PET-OMat-S (machine-learned potential) gives tetragonal Sc$_2$TiIn (space group P4/mmm) a lowest optical phonon at the zone centre (negative if imaginary) of 121.5 cm⁻¹.

PET-MAD-S 1.6 (machine-learned potential) gives NiSn (space group P63/mmc) (+1.5% uniaxial strain along [0001]) a lowest optical phonon at the zone centre (negative if imaginary) of 134.3 cm⁻¹.

PET-OMAD-S (machine-learned potential) gives trigonal ordered Si$_{0.5}$Ge$_{0.5}$ (space group P3m1) (pressurized to 6 GPa) a lowest optical phonon at the zone centre (negative if imaginary) of 51.17 cm⁻¹.

GGA-PBEsol predicts that hexagonal Ti$_3$Ir$_2$CoAl$_3$ (space group P$\bar{6}$2m) has a lowest optical phonon at the zone centre (negative if imaginary) of 93.26 cm⁻¹.

MACE-MPA-0 (machine-learned potential) gives rhombohedral ordered ZnS$_{0.4}$Se$_{0.4}$Te$_{0.2}$ (space group R3m) ((10$\bar{1}$0) in-plane biaxial strain of +1.5%) a lowest optical phonon at the zone centre (negative if imaginary) of 32.94 cm⁻¹.

vdW-DF3-opt1 predicts that tetragonal ScLa$_2$Ga$_3$ (space group P4/mmm) has a lowest optical phonon at the zone centre (negative if imaginary) of 65.37 cm⁻¹.

GGA-PBEsol predicts that tetragonal BaNi$_2$P$_2$ (space group I4/mmm) ((001) in-plane biaxial strain of +1.2%) has a lowest optical phonon at the zone centre (negative if imaginary) of 93.28 cm⁻¹.

GGA-PBEsol predicts that Cu4SSeTe2 (space group P3m1) has a lowest optical phonon at the zone centre (negative if imaginary) of 32.35 cm⁻¹.